Calculated properties

As$_{5}$Se$_{8}$ in F$\bar{4}$3m was studied in r2SCAN+rVV10, where its unscreened plasma energy of free electrons equals 1.45 eV, its lowest plasmon equals 8.42 eV, its interband onset equals 0.72 eV, its sunlight absorbed by an opaque piece equals 56 %, its daylight through a 10 nm film equals 32 % and its mean interband ε2 from 800 to 2500 nm equals 5.7.
Heusler InPd2Tm was studied in r2SCAN, where its unscreened plasma energy of free electrons equals 6.18 eV, its lowest plasmon equals 12.29 eV, its plasmonic quality −ε1/ε2 at 633 nm equals 1.7, its sunlight absorbed by an opaque piece equals 32 %, its daylight through a 10 nm film equals 58 % and its mean interband ε2 from 800 to 2500 nm equals 29.
Ba2Cu3Ge5 in Ibam was studied in r2SCAN, where its unscreened plasma energy of free electrons equals 3.61 eV, its least unscreened plasma energy over polarisations equals 2.77 eV, its lowest plasmon equals 12.50 eV, its plasmonic quality −ε1/ε2 at 633 nm equals 0.04, its sunlight absorbed by an opaque piece equals 42 % and its daylight through a 10 nm film equals 29 %.
In4SnBi in Pmmn was studied in r2SCAN, where its unscreened plasma energy of free electrons equals 6.41 eV, its least unscreened plasma energy over polarisations equals 6.12 eV, its lowest plasmon equals 11.69 eV, its plasmonic quality −ε1/ε2 at 633 nm equals 1.5, its sunlight absorbed by an opaque piece equals 16 % and its daylight through a 10 nm film equals 13 %.
calcium lanthanum nitride (CaLa$_{2}$N$_{2}$) in Immm was studied in r2SCAN, where its unscreened plasma energy of free electrons equals 2.84 eV, its least unscreened plasma energy over polarisations equals 1.15 eV, its lowest plasmon equals 10.95 eV, its sunlight absorbed by an opaque piece equals 67 %, its daylight through a 10 nm film equals 71 % and its width of hyperbolic range equals 0.19 eV.
Within r2SCAN, hafnium nickel boride (HfNiB$_{4}$) in Pbam is found to have a unscreened plasma energy of free electrons of 3.09 eV, a least unscreened plasma energy over polarisations of 2.68 eV, a lowest plasmon of 22.17 eV, a sunlight absorbed by an opaque piece of 48 %, a daylight through a 10 nm film of 33 % and a width of hyperbolic range of 0.00 eV.
V2Ir5Pd in Amm2 was studied in r2SCAN, where its unscreened plasma energy of free electrons equals 3.91 eV, its least unscreened plasma energy over polarisations equals 3.76 eV, its sunlight absorbed by an opaque piece equals 34 %, its daylight through a 10 nm film equals 7 %, its width of hyperbolic range equals 0.00 eV and its mean interband ε2 from 800 to 2500 nm equals 55.
the Ba-Ag-Zn-Sn compound Ba$_{2}$Ag$_{3}$ZnSn$_{4}$ in P$\bar{4}$m2 was studied in r2SCAN, where its unscreened plasma energy of free electrons equals 4.73 eV, its least unscreened plasma energy over polarisations equals 3.07 eV, its lowest plasmon equals 10.98 eV, its sunlight absorbed by an opaque piece equals 42 %, its daylight through a 10 nm film equals 33 % and its width of hyperbolic range equals 0.00 eV.
FrPbSn in P4/nmm was studied in r2SCAN, where its unscreened plasma energy of free electrons equals 3.60 eV, its least unscreened plasma energy over polarisations equals 0.41 eV, its lowest plasmon equals 7.89 eV, its sunlight absorbed by an opaque piece equals 55 %, its daylight through a 10 nm film equals 42 % and its width of hyperbolic range equals 0.77 eV.
barium copper arsenide (BaCu$_{4}$As$_{3}$) in P4/mmm was studied in r2SCAN, where its unscreened plasma energy of free electrons equals 4.37 eV, its least unscreened plasma energy over polarisations equals 3.37 eV, its lowest plasmon equals 13.31 eV, its plasmonic quality −ε1/ε2 at 633 nm equals 0.55, its sunlight absorbed by an opaque piece equals 48 % and its daylight through a 10 nm film equals 62 %.
Within r2SCAN, the Mg-In-Bi compound Mg$_{4}$In$_{2}$Bi in Cmcm is found to have a unscreened plasma energy of free electrons of 4.90 eV, a least unscreened plasma energy over polarisations of 3.34 eV, a lowest plasmon of 11.51 eV, a plasmonic quality −ε1/ε2 at 633 nm of 0.39, a sunlight absorbed by an opaque piece of 30 % and a daylight through a 10 nm film of 15 %.
the Ta-Pd-Sn compound TaPd$_{15}$Sn$_{4}$ in P4/mmm was studied in r2SCAN, where its unscreened plasma energy of free electrons equals 1.99 eV, its least unscreened plasma energy over polarisations equals 1.35 eV, its plasmonic quality −ε1/ε2 at 633 nm equals 0.24, its sunlight absorbed by an opaque piece equals 37 %, its daylight through a 10 nm film equals 15 % and its width of hyperbolic range equals 0.00 eV.
lanthanum rhodium indium germanide (La$_{2}$Rh$_{4}$InGe$_{3}$) in P$\bar{4}$m2 was studied in r2SCAN, where its unscreened plasma energy of free electrons equals 3.84 eV, its least unscreened plasma energy over polarisations equals 2.70 eV, its lowest plasmon equals 13.55 eV, its sunlight absorbed by an opaque piece equals 43 %, its daylight through a 10 nm film equals 30 % and its width of hyperbolic range equals 0.00 eV.
Within r2SCAN, magnesium nickel phosphide (MgNi$_{4}$P$_{2}$) in P4$_{2}$/mnm is found to have a unscreened plasma energy of free electrons of 3.70 eV, a least unscreened plasma energy over polarisations of 3.34 eV, a lowest plasmon of 20.07 eV, a plasmonic quality −ε1/ε2 at 633 nm of 0.39, a sunlight absorbed by an opaque piece of 39 % and a daylight through a 10 nm film of 33 %.
the Sr-Zn-In compound Sr$_{3}$Zn$_{9}$In$_{2}$ in Immm was studied in r2SCAN, where its unscreened plasma energy of free electrons equals 4.40 eV, its least unscreened plasma energy over polarisations equals 4.06 eV, its lowest plasmon equals 11.27 eV, its plasmonic quality −ε1/ε2 at 633 nm equals 0.58, its sunlight absorbed by an opaque piece equals 29 % and its daylight through a 10 nm film equals 20 %.
Within r2SCAN, titanium palladium arsenide (Ti$_{2}$Pd$_{8}$As) in Immm is found to have a unscreened plasma energy of free electrons of 2.82 eV, a least unscreened plasma energy over polarisations of 1.76 eV, a lowest plasmon of 10.23 eV, a sunlight absorbed by an opaque piece of 42 %, a daylight through a 10 nm film of 14 % and a width of hyperbolic range of 0.00 eV.
WNi6Sb in Pmm2 was studied in r2SCAN, where its unscreened plasma energy of free electrons equals 3.30 eV, its least unscreened plasma energy over polarisations equals 2.77 eV, its lowest plasmon equals 16.66 eV, its sunlight absorbed by an opaque piece equals 39 %, its daylight through a 10 nm film equals 14 % and its width of hyperbolic range equals 0.00 eV.
Within r2SCAN, hexagonal Ni$_{3}$Sn is found to have a unscreened plasma energy of free electrons of 4.03 eV, a least unscreened plasma energy over polarisations of 3.28 eV, a lowest plasmon of 15.71 eV, a plasmonic quality −ε1/ε2 at 633 nm of 0.33, a sunlight absorbed by an opaque piece of 38 % and a daylight through a 10 nm film of 29 %.
the Ag-Ga-Al compound AgGa$_{5}$Al$_{6}$ in C2/m was studied in r2SCAN, where its unscreened plasma energy of free electrons equals 9.22 eV, its least unscreened plasma energy over polarisations equals 8.98 eV, its lowest plasmon equals 14.71 eV, its plasmonic quality −ε1/ε2 at 633 nm equals 2.2, its sunlight absorbed by an opaque piece equals 10 % and its daylight through a 10 nm film equals 8 %.
magnesium cobalt germanide (MgCo$_{6}$Ge$_{6}$) in P6/mmm was studied in r2SCAN, where its unscreened plasma energy of free electrons equals 3.89 eV, its least unscreened plasma energy over polarisations equals 1.92 eV, its sunlight absorbed by an opaque piece equals 47 %, its daylight through a 10 nm film equals 31 % and its mean interband ε2 from 800 to 2500 nm equals 21.
the Y-Pd-Au-Sn compound Y$_{2}$Pd$_{3}$AuSn$_{4}$ in P$\bar{4}$m2 was studied in r2SCAN, where its unscreened plasma energy of free electrons equals 5.13 eV, its least unscreened plasma energy over polarisations equals 4.90 eV, its lowest plasmon equals 13.03 eV, its plasmonic quality −ε1/ε2 at 633 nm equals 0.33, its sunlight absorbed by an opaque piece equals 41 % and its daylight through a 10 nm film equals 33 %.
the Y-Sc-Cu compound YSc$_{2}$Cu$_{9}$ in R$\bar{3}$m was studied in r2SCAN, where its unscreened plasma energy of free electrons equals 4.47 eV, its lowest plasmon equals 12.50 eV, its plasmonic quality −ε1/ε2 at 633 nm equals 0.80, its sunlight absorbed by an opaque piece equals 31 %, its daylight through a 10 nm film equals 36 % and its width of hyperbolic range equals 0.00 eV.
the Y-Pd-Ag compound YPd$_{2}$Ag in P4/mmm was studied in r2SCAN, where its unscreened plasma energy of free electrons equals 2.89 eV, its least unscreened plasma energy over polarisations equals 2.53 eV, its lowest plasmon equals 8.83 eV, its sunlight absorbed by an opaque piece equals 44 %, its daylight through a 10 nm film equals 23 % and its width of hyperbolic range equals 0.00 eV.
YSc3 in P63/mmc was studied in r2SCAN, where its unscreened plasma energy of free electrons equals 2.63 eV, its least unscreened plasma energy over polarisations equals 2.14 eV, its lowest plasmon equals 7.52 eV, its sunlight absorbed by an opaque piece equals 45 %, its daylight through a 10 nm film equals 25 % and its width of hyperbolic range equals 0.00 eV.
Within r2SCAN, the La-Cu-Zn compound LaCu$_{9}$Zn$_{3}$ in C2/m is found to have a unscreened plasma energy of free electrons of 4.76 eV, a least unscreened plasma energy over polarisations of 3.98 eV, a lowest plasmon of 12.16 eV, a plasmonic quality −ε1/ε2 at 633 nm of 1.2, a sunlight absorbed by an opaque piece of 28 % and a daylight through a 10 nm film of 33 %.
Nb$_{10}$Si$_{6}$B in P$\bar{3}$1m was studied in r2SCAN, where its unscreened plasma energy of free electrons equals 3.12 eV, its lowest plasmon equals 20.15 eV, its sunlight absorbed by an opaque piece equals 43 %, its daylight through a 10 nm film equals 22 %, its width of hyperbolic range equals 0.00 eV and its mean interband ε2 from 800 to 2500 nm equals 44.
lanthanum cobalt ruthenium silicide (La$_{4}$CoRu$_{3}$Si$_{4}$) in P$\bar{4}$m2 was studied in r2SCAN, where its unscreened plasma energy of free electrons equals 2.56 eV, its least unscreened plasma energy over polarisations equals 2.42 eV, its lowest plasmon equals 8.63 eV, its sunlight absorbed by an opaque piece equals 51 %, its daylight through a 10 nm film equals 26 % and its width of hyperbolic range equals 0.00 eV.
Within r2SCAN, Pt2Mo-type VNi$_{2}$ in Immm is found to have a unscreened plasma energy of free electrons of 5.43 eV, a least unscreened plasma energy over polarisations of 3.25 eV, a lowest plasmon of 13.00 eV, a sunlight absorbed by an opaque piece of 36 %, a daylight through a 10 nm film of 9 % and a width of hyperbolic range of 0.00 eV.
titanium molybdenum carbide (Ti$_{2}$MoC$_{3}$) in Pnma was studied in r2SCAN, where its unscreened plasma energy of free electrons equals 4.01 eV, its least unscreened plasma energy over polarisations equals 2.56 eV, its lowest plasmon equals 12.54 eV, its sunlight absorbed by an opaque piece equals 45 %, its daylight through a 10 nm film equals 32 % and its width of hyperbolic range equals 0.00 eV.
the Sc-Ir-Pt-Zn compound ScIrPtZn in F$\bar{4}$3m was studied in r2SCAN, where its unscreened plasma energy of free electrons equals 3.82 eV, its lowest plasmon equals 13.00 eV, its plasmonic quality −ε1/ε2 at 633 nm equals 0.44, its sunlight absorbed by an opaque piece equals 37 %, its daylight through a 10 nm film equals 31 % and its mean interband ε2 from 800 to 2500 nm equals 57.
the Hf-Ru-In compound Hf$_{6}$RuIn$_{2}$ in P$\bar{6}$2m was studied in r2SCAN, where its unscreened plasma energy of free electrons equals 3.21 eV, its least unscreened plasma energy over polarisations equals 2.01 eV, its lowest plasmon equals 15.09 eV, its sunlight absorbed by an opaque piece equals 46 %, its daylight through a 10 nm film equals 28 % and its width of hyperbolic range equals 0.00 eV.
Within r2SCAN, the Ca-Pd-Au compound Ca$_{2}$Pd$_{5}$Au$_{5}$ in Pmmm is found to have a unscreened plasma energy of free electrons of 4.50 eV, a least unscreened plasma energy over polarisations of 3.73 eV, a lowest plasmon of 6.91 eV, a plasmonic quality −ε1/ε2 at 633 nm of 0.30, a sunlight absorbed by an opaque piece of 40 % and a daylight through a 10 nm film of 26 %.